Calculated properties

Measurements on SnS2 (P-3m1) find a cohesive energy of 3.49 eV per atom (heats of formation). Calculations on berndtite (stannic sulfide) (P-3m1, No. 164) with the RPA on formation and cohesion (on PBEsol's orbitals) yield an atomisation energy per atom within the random phase approximation (RPA) of 3.33 eV/atom. With the RPA on formation and cohesion (on PBEsol's orbitals), we obtain for Ru2TiSi (Fm-3m, No. 225) an atomisation energy per atom within the random phase approximation (RPA) of 6.31 eV/atom.